First-principles data

| Crystal | Space group | System | expt. | Theory | Remark | Result |
|---|---|---|---|---|---|---|
| AsCa$_3$N | Pnma, orthorhombic | point defect $\mathrm{Va_{N}}$, at the chemical potential limit most favorable to the defect | - | r2SCAN with HSE06 band edges | further charges may be stable | formation energy with the Fermi level at midgap 0.09 eV |
| CGaNbTi | P$\bar{3}$m1, trigonal | - | - | PET-OMat-S (machine-learned potential) | - | lowest zone-center optical phonon frequency (negative if imaginary) 85.29 cm^-1 |
| rock-salt rubidium iodide | - | - | shear modulus = 5.03 GPa (NaCl structure, polycrystal, 298 K, Voigt-Reuss-Hill average of single-crystal constants, from single-crystal elastic constants), Young's modulus = 13.04 GPa (NaCl structure, polycrystal, 298 K, Voigt-Reuss-Hill average of single-crystal constants, from single-crystal elastic constants), Poisson's ratio = 0.303 (rock salt, 298 K, Hill average of measured single-crystal constants, ultrasonic pulse), density = 3.5 g/cm³ (initial density of shock-compression sample), bulk modulus = 10.6 GPa (rocksalt, 293 K) | r2SCAN+rVV10 | - | rigidity modulus 5.9 GPa; Young's modulus of elasticity 15.4 GPa; transverse contraction ratio 0.30; theoretical density 3.62 g/cc; bulk modulus 12.6 GPa; elastic anisotropy (universal index) 4.5 |
| CrO$_2$Zn | Cmmm, orthorhombic | - | - | hybrid DFT (HSE06) | - | magnetic moment per atom 0.0 μB per atom |
| copper niobate (CuNb$_2$O$_6$) | C2/m, monoclinic | - | - | r2SCAN+U | - | n(Cu 3d) per atom summed over filled states 9.1; centroid of the occupied Cu 3d PDOS (E$_{VBM}$ = 0) -3.00 eV; n(Nb 4d) per atom summed over filled states 2.5; centroid of the occupied Nb 4d PDOS (E$_{VBM}$ = 0) -3.42 eV; n(O 2p) per atom summed over filled states 4.9; centroid of the occupied O 2p PDOS (E$_{VBM}$ = 0) -2.23 eV |
| As$_2$CaPd | P2$_1$/m, monoclinic | point defect $\mathrm{Ge_{As}}$ (4-fold site), 1 out of 16 | - | HISS | - | N(E) within ~0.4 eV of E$_F$ 0.283 states/eV per atom |
| monoclinic Li2SnO3 | C2/c | - | - | DFT (r2SCAN) | - | bulk elastic modulus 99 GPa |
| wolframite indium tantalate | P2/c, monoclinic | temp. 600 K | - | DFT (r2SCAN) | - | phonon frequency below which 50% of the heat is carried 69 cm^-1; phonon frequency below which 90% of the heat is carried 247 cm^-1 |